| Crystal | Method | Remark | Conduction offset (film less substrate) [eV] |
|---|---|---|---|
| Bi<sub>2</sub>Te<sub>3</sub>(0001) on top of WSe<sub>2</sub>(0001) | r2SCAN+rVV10 with HSE06 band edges | - | -1.41 |
| AlGaAs<sub>2</sub>(001) [zincblende (100)] on top of NdN(100) | r2SCAN+rVV10 with HSE06 band edges | 4f levels left out | 1.67 |